Simulation summary

| Crystal | Symmetry | Functional | Result |
|---|---|---|---|
| TaVNi6 | Cmmm | HISS | unit-cell volume 179.3 Å³; number of atoms in the cell 16 |
| cubic Tl₂SCl₆ | #225 | LDA | volume of the conventional unit cell 827.1 Å³; number of formula units Z 4 |
| rhombohedral La₃Co₂ | #148 | PBEsol | unit cell volume (hexagonal axes, 45 atoms) 1043 Å³ |
| monoclinic As₂SSe₂ | #12 | PET-OMat-S+D3(BJ) (machine-learned potential) | volume of the unit cell 218.0 Å³; number of atoms in the cell 10 |
| Ge2ZrSnO6 | P4/mmm | PBE | volume of the conventional unit cell 137.0 Å³; number of atoms in the cell 10; volume per atom 13.70 Å³ |
| orthorhombic Sr₂ScGaO₅ | #46 | r2SCAN | conventional cell volume (Z = 4) 510.1 Å³; volume per atom 14.17 Å³ |
| hexagonal TaAu₃ | #187 | PET-OMat-S (machine-learned potential) | unit cell volume 72.31 Å³; number of formula units Z 1 |
| tetragonal YSc₂AlC | #123 | r2SCAN-L | unit cell volume 98.73 Å³; number of formula units Z 1 |
| CdSbAsO6 | P312 | r2SCAN | unit-cell volume (9 atoms) 107.7 Å³ |
| cubic Sn₃PbTe₄ | #221 | MS1 | volume of the conventional unit cell 257.1 Å³; number of formula units Z 1 |
| tetragonal LaCr₂Si₂ | #139 | r2SCAN | conventional cell volume (Z = 2) 187.1 Å³; volume per atom 18.71 Å³ |
| tetragonal FePdCu₂ | #99 | PET-OMat-S (machine-learned potential) | cell volume 51.30 Å³; number of formula units Z 1; volume per atom 12.82 Å³ |
| orthorhombic Cs₂Mg₃SnP₄ | #72 | r2SCAN | cell volume V (Z = 4) 1136 Å³ |
| VNbN2 | P3m1 | PBEsol | unit cell volume 46.43 Å³; number of atoms in the cell 4 |
| Fe | Fd-3m | r2SCAN | unit cell volume 295.4 Å³; number of atoms in the cell 24; volume per atom 12.31 Å³ |
| C6H8N2 | P21/c | rVV10 | volume of the unit cell (Z = 2) 275.0 Å³ |